DFT results

Crystal	Space group	Theory	Result
BaLaAg2	Pmn21	DFT (r2SCAN)	field gradient Vzz (Ba) -7.03 ×10²¹ V/m²; field gradient's asymmetry (Ba) 0.78; quadrupole coupling size (Ba) 40.1 MHz; highest NQR line (Ba) 22.0 MHz; field gradient Vzz (La) 9.17 ×10²¹ V/m²; field gradient's asymmetry (La) 0.04
Sn4Zn4Ca3	Immm	DFT (r2SCAN)	field gradient Vzz (Zn) 2.33 ×10²¹ V/m²; field gradient's asymmetry (Zn) 0.99; quadrupole coupling size (Zn) 6.87 MHz; highest NQR line (Zn) 1.82 MHz
LiK4Rb3Cl8	C2/m	r²SCAN+rVV10	field gradient Vzz (Li) 0.082 ×10²¹ V/m²; field gradient's asymmetry (Li) 0.18; quadrupole coupling size (Li) 0.079 MHz; highest NQR line (Li) 0.040 MHz
Ra2Ag5CmS6	C2/m	DFT (r2SCAN)	field gradient Vzz (Ra) -4.98 ×10²¹ V/m²; field gradient's asymmetry (Ra) 1
PdSc2Ge	P21/m	DFT (r2SCAN)	field gradient Vzz (Pd) 12.3 ×10²¹ V/m²; field gradient's asymmetry (Pd) 0.14; quadrupole coupling size (Pd) 197 MHz; highest NQR line (Pd) 58.8 MHz; field gradient Vzz (Ge) 4.42 ×10²¹ V/m²; field gradient's asymmetry (Ge) 0.33
Sn4Rh6B	P63/mmc	DFT (r2SCAN)	field gradient Vzz (Rh) -7.05 ×10²¹ V/m²; field gradient's asymmetry (Rh) 0.49; field gradient Vzz (B) -0.24 ×10²¹ V/m²; field gradient's asymmetry (B) 0.00; quadrupole coupling size (B) 0.236 MHz; highest NQR line (B) 0.118 MHz
Pd12La2Sb7	P-3	DFT (r2SCAN)	field gradient Vzz (La) -1.57 ×10²¹ V/m²; field gradient's asymmetry (La) 0.00; quadrupole coupling size (La) 7.84 MHz; highest NQR line (La) 1.68 MHz
PbC10N2H8Br2	C2/m	r²SCAN+rVV10	field gradient Vzz (Br) -10.2 ×10²¹ V/m²; field gradient's asymmetry (Br) 0.43; quadrupole coupling size (Br) 76.2 MHz; highest NQR line (Br) 39.2 MHz
PdZrTe2	P21/c	r²SCAN+rVV10	field gradient Vzz (Pd) 6.86 ×10²¹ V/m²; field gradient's asymmetry (Pd) 0.26; quadrupole coupling size (Pd) 109 MHz; highest NQR line (Pd) 32.4 MHz; field gradient Vzz (Zr) 7.60 ×10²¹ V/m²; field gradient's asymmetry (Zr) 0.84
Pd5PtBi2	Pbam	DFT (r2SCAN)	field gradient Vzz (Bi) 1.12 ×10²¹ V/m²; quadrupole coupling size (Bi) 11.4 MHz; highest NQR line (Bi) 1.90 MHz
PdCaAs	Pnma	DFT (r2SCAN)	field gradient Vzz (Ca) 0.52 ×10²¹ V/m²; field gradient's asymmetry (Ca) 0.04; quadrupole coupling size (Ca) 0.509 MHz; highest NQR line (Ca) 0.109 MHz; field gradient Vzz (As) 7.13 ×10²¹ V/m²; field gradient's asymmetry (As) 0.35
LaSeO4Cl	C2/m	DFT (r2SCAN)	field gradient Vzz (La) -2.54 ×10²¹ V/m²; field gradient's asymmetry (La) 0.76; quadrupole coupling size (La) 12.7 MHz; highest NQR line (La) 2.54 MHz; field gradient Vzz (Se) 3.71 ×10²¹ V/m²; field gradient's asymmetry (Se) 0.90
Fe2Ca3O7	Cmc21	r²SCAN+U	field gradient Vzz (Fe) -2.00 ×10²¹ V/m²; field gradient's asymmetry (Fe) 0.13
RaGeF6	R-3	DFT (r2SCAN)	field gradient Vzz (Ra) 5.45 ×10²¹ V/m²; field gradient's asymmetry (Ra) 0.00; field gradient Vzz (Ge) -1.01 ×10²¹ V/m²; field gradient's asymmetry (Ge) 0.00; quadrupole coupling size (Ge) 4.80 MHz; highest NQR line (Ge) 0.801 MHz
Zn9AuRh2	P4/mmm	DFT (r2SCAN)	field gradient Vzz (Rh) -0.70 ×10²¹ V/m²; field gradient's asymmetry (Rh) 0.00
Tl6Hg2Sb	P-62m	DFT (r2SCAN)	field gradient Vzz (Sb) -5.05 ×10²¹ V/m²; field gradient's asymmetry (Sb) 0.00; quadrupole coupling size (Sb) 66.3 MHz; highest NQR line (Sb) 19.9 MHz